rhombohedral LiSmTe<sub>2</sub> (space group R-3m)
functional: DFT-r2SCAN
remark: doubtful: the cell isn't fully relaxed
unit cell volume (hexagonal axes, 12 atoms): 364.4 Å³

1T-PdSe<sub>2</sub> (space group P-3m1)
functional: r2SCAN+rVV10
unit cell volume: 59.48 Å³
number of atoms in the cell: 3
volume per atom: 19.83 Å³

In2GaAs3 (space group P3m1)
functional: PET-OMat-S (machine-learned potential)
unit cell volume (6 atoms): 166.5 Å³

tetragonal NaAlGe (space group P4/nmm)
functional: optB86b-vdW
unit cell volume: 127.3 Å³
number of atoms in the cell: 6

beta-Mg<sub>3</sub>As<sub>2</sub> (space group P-3m1)
functional: LAK
unit cell volume: 106.9 Å³
number of atoms in the cell: 5

HfSi2N4 (space group R3m)
functional: GFN1-xTB (tight binding)
unit cell volume (hexagonal axes): 424.8 Å³
number of formula units Z: 6

trigonal ZnBi<sub>2</sub> (space group P-3m1)
functional: DFT-r2SCAN
unit cell volume: 82.61 Å³
number of atoms in the cell: 3
volume per atom: 27.54 Å³

Heusler Ru<sub>2</sub>FeSn
functional: r2SCAN+rVV10
unit cell volume (16 atoms): 234.2 Å³

Ta3W4Ru (space group Pmm2)
functional: DFT-r2SCAN
unit cell volume (8 atoms): 132.8 Å³

cubic Sr<sub>2</sub>NF (space group Fd-3m)
functional: DFT-PBEsol
unit cell volume (64 atoms): 1180 Å³

cubic Rb₂PaTaO₆ (space group #225)
functional: r2SCAN+U
unit cell volume: 595.6 Å³
number of formula units Z: 4

ZrGe2CuN (space group P4/mmm)
functional: DFT-r2SCAN
unit cell volume: 77.97 Å³
number of formula units Z: 1

rhombohedral Ag<sub>2</sub>Al<sub>5</sub> (space group R-3m)
functional: DFT-r2SCAN
unit cell volume (hexagonal axes): 342.5 Å³
number of formula units Z: 3

tetragonal Au<sub>2</sub>HgSiTe<sub>4</sub> (space group I-42m)
functional: DFT (LDA)
unit cell volume (16 atoms): 473.3 Å³

CsNdTe2 (space group R-3m)
functional: DFT-PBE
unit cell volume (hexagonal axes, 12 atoms): 508.8 Å³
volume per atom: 42.40 Å³

monoclinic Li<sub>2</sub>LuScO<sub>4</sub> (space group P2/c)
functional: DFT-r2SCAN
unit cell volume (Z = 2): 175.2 Å³